Calculated properties

Q: What does r²SCAN give for a (311)-oriented half-Heusler YAuSn surface (#216) (top layer a half-occupied layer of Au, then Sn)?
A: The E_vac − E_F is 4.11 eV.

Task: estimate the r²SCAN result for the (021) surface of ZrSiO (Cmcm).
Answer: E_vac − E_F 4.32 eV

Task: estimate the r²SCAN result for a (103)-oriented Pd4Cu3Ge surface (#139).
Answer: E_vac − E_F 4.51 eV

Task: estimate the r²SCAN result for the (110) surface of NiIrP (F-43m) (no spin).
Answer: E_vac − E_F 5.01 eV

Q: What does GGA-PBEsol give for a (100)-oriented Sc4AsTe3 surface (#139) (d_slab = 11.4 Å)?
A: The E_vac − E_F is 3.53 eV.

Task: estimate the r²SCAN result for the (101) surface of YCr4Al8 (I4/mmm) (ending in YCr2Al2 over Al).
Answer: E_vac − E_F 3.89 eV

Task: estimate the r²SCAN result for a (121)-oriented Zr4Ru surface (#87).
Answer: E_vac − E_F 4.01 eV

Task: estimate the r²SCAN result for a (101)-oriented Ti2Mn2CoIrSi2 surface (#115) (top layer 2 Ti, then CoIr).
Answer: E_vac − E_F 3.42 eV

Q: What does r²SCAN give for the (11-20) surface of Y3Mg3Ir2Pt (P-62m) (ending in Mg over 2 Y)?
A: The E_vac − E_F is 3.03 eV.

Task: estimate the GGA-PBEsol result for a (100)-oriented Ag2Al surface (#12) (d_slab = 14.8 Å).
Answer: E_vac − E_F 4.26 eV

Task: estimate the r²SCAN result for the (001) surface of BaPt2Sn (Pmmn).
Answer: E_vac − E_F 1.76 eV

Task: estimate the HISS result for the (11-20) surface of Sc2CuGa3 (P3m1) (8.4 Å film).
Answer: E_vac − E_F 4.31 eV

Task: estimate the r²SCAN result for a (10-11)-oriented HoCo3Cu2 surface (#191) (top layer a half-occupied layer of Co, then Cu).
Answer: E_vac − E_F 4.18 eV

Q: What does r²SCAN give for the (111) surface of Sr13Ir2 (P-1)?
A: The E_vac − E_F is 2.48 eV.

Task: estimate the r²SCAN result for a (111)-oriented NbPdGe surface (#62).
Answer: E_vac − E_F 4.36 eV

Q: What does r²SCAN give for a (001)-oriented VMnNiPt surface (#47) (top layer VMn, then NiPt)?
A: The E_vac − E_F is 4.70 eV.

Q: What does r²SCAN give for a (01-1)-oriented Na13Pb2 surface (#2)?
A: The E_vac − E_F is 2.50 eV.

Task: estimate the r²SCAN result for a (110)-oriented Rh2ZnGe surface (#225) (top layer Rh2ZnGe, then Rh2ZnGe).
Answer: E_vac − E_F 4.92 eV

Task: estimate the r²SCAN result for the (101) surface of Sc2Mg2Ag2AuZn (P-4m2) (ending in 2 Sc over AuZn).
Answer: E_vac − E_F 2.83 eV

Q: What does r²SCAN give for a (101)-oriented Sc2CoGa8 surface (#123) (spin polarization neglected)?
A: The E_vac − E_F is 4.08 eV.

Q: What does r²SCAN give for a (101)-oriented ThRh4B4 surface (#137) (top layer a half-occupied layer of Th2B2, then Rh)?
A: The E_vac − E_F is 3.53 eV.

Q: What does r²SCAN give for a (001)-oriented Sc5O6 surface (#12)?
A: The E_vac − E_F is 3.25 eV.

Task: estimate the GGA-PBEsol result for a (110)-oriented MnRhCoZn surface (#216) (d_slab = 4.1 Å).
Answer: E_vac − E_F 4.60 eV

Task: estimate the HSEsol+SOC result for the (110) surface of MgRuGa (I4mm) (13.5 Å film).
Answer: E_vac − E_F 4.27 eV